{"formula": "Y2Ni3GaGe4", "sg": "P-4m2", "xc": "r2SCAN", "remark": "metallic, and in good metals electrons carry most of the heat", "compressional wave velocity [km s⁻¹]": 4.88, "transverse sound velocity [km s⁻¹]": 2.34, "average sound velocity [km s⁻¹]": 2.63, "T_D [K]": 309, "κ_L,min [W/m·K]": 0.83}